First-principles data

Compound, Symmetry, Theory, Result
AgI2O8V, "Pccn, #56", HSE06+D3, volume of the conventional unit cell 2605 Å³; number of formula units Z 16
Pb5S4Se, "I4/mmm, #139", LDA, volume of the conventional unit cell 511.3 Å³; number of atoms in the cell 20; volume per atom 25.56 Å³
CoIn2Sc3, "P4/mmm, #123", r²SCAN, volume of the conventional unit cell (6 atoms) 121.0 Å³; volume per atom 20.17 Å³
O6PbSnSr2, "Cm, #8", HSE06, volume of the conventional unit cell 311.4 Å³; number of atoms in the cell 20; volume per atom 15.57 Å³
ZrGeS3Se, Cmc21, rVV10, volume of the conventional unit cell (24 atoms) 555.2 Å³; volume per atom 23.13 Å³
MgGa2GeN4, I-42m, PBEsol, volume of the conventional unit cell 184.9 Å³; number of atoms in the cell 16
Si4CSn3, Cm, LDA, volume of the conventional unit cell (Z = 2) 315.9 Å³
KCdCrO3, P3m1, r²SCAN, volume of the conventional unit cell (Z = 1) 76.20 Å³
Li2SnF6 (lithium hexafluorostannate), "P-31m, #162", PBE, volume of the conventional unit cell 102.1 Å³; number of formula units Z 1
BaBi4CaSr2Zn2, "Cm, #8", PBEsol, volume of the conventional unit cell 653.8 Å³; number of formula units Z 2
CSnYZr, "P-6m2, #187", PBEsol, volume of the conventional unit cell 155.1 Å³; number of atoms in the cell 8
AlIn2Ga3As6, P31m, r²SCAN, volume of the conventional unit cell 295.1 Å³; number of formula units Z 1